Calculated properties

We ran r²SCAN+rVV10 on Ta3SBr7 (Cm) (at 600 K) and found that its median mean free path of heat-carrying phonons is 27 nm, its thermal-conductivity-weighted median phonon group velocity is 2.1 km s⁻¹ and its median lifetime of heat-carrying phonons is 12 ps.

When MoCaSe4 (I4_1/a) is calculated with rMS-RPBEl, the electron effective mass m* is 0.74 m_0.

We ran r2SCAN on AlLa12Si5 (Immm) and found that its La 5d PDOS per atom integrated over occupied states is 2.2, its La 5d-band center vs. EF (occupied states) is -1.41 eV, its La 4f PDOS per atom integrated over occupied states is 0.1, its La 4f-band center vs. EF (occupied states) is -1.13 eV, its Al 3p PDOS per atom integrated over occupied states is 2.3 and its Al 3p-band center vs. EF (occupied states) is -0.96 eV.

When Au5GeBi2 (Cm) is calculated with r2SCAN, the ρλ figure of merit along the worst transport axis is 22.4 ×10⁻¹⁶ Ω m².